DFT results

r²SCAN+rVV10 gives magnesium fluoride (100) covered by aluminum(111) a shortest nearest-neighbour distance across the interface of 2.19 Å and an interfacial dipole energy of 0.00 eV.

HSE06 + spin-orbit coupling gives free holes in barium phosphinate in No. 68 a 600 K Seebeck coefficient when doped to 1e+18 carriers per cubic centimeter of 686 uV/K, a 600 K Seebeck coefficient when doped to 1e+19 carriers per cubic centimeter of 488 uV/K, a 600 K Seebeck coefficient when doped to 1e+20 carriers per cubic centimeter of 291 uV/K and a 600 K Seebeck coefficient when doped to 1e+21 carriers per cubic centimeter of 114 uV/K.

r2SCAN predicts that AcHF10B2 in No. 11 has an effective mass of electrons at an angle of 28° to the crystallographic c axis of 0.57 m0, an effective electron mass at 28° to the a* axis of 0.64 m0 and an electron effective mass along [010] of 0.65 m0.

r2SCAN predicts that intermetallic LaYGa2Al2 in No. 164 has a color coordinate L* of 72, a redness (a*) of -3, a yellowness (b*) of -5 and a chroma in the CIE L*a*b* colour space of 6.

rVV10 predicts that Pb2Sn2S2TeSe in No. 6 (-1.2% uniaxial deformation along [100]) has an E_strain of 0.308 meV/atom and a uniaxial tensile stress (negative in compression) of -0.277 GPa.

r²SCAN with the coupling to phonons gives calcium tantalum nitride (CaTaN2) in No. 166 a Sommerfeld constant γ from r2SCAN of 6.35 mJ/(mol K²).

r²SCAN+rVV10 with HSE06 band edges predicts that a Sc_Mg center in zincblende magnesium telluride has a number of unpaired electrons in the +1 charge state of 0.00 and a number of unpaired electrons in the 0 charge state of 1.

r²SCAN+rVV10 shifted to the HSE06 gap gives Cs2Br5Cl12 in C2/m a computed optical absorption onset relative to Eg of 0.00 eV, a photon energy at which the direct absorption coefficient reaches 10 μm⁻¹ of 0.79 eV, an α_direct at λ = 589 nm of 3.6 per μm and an ideal solar cell efficiency for a 0.5 μm thick absorber with direct absorption only of 19.9 %.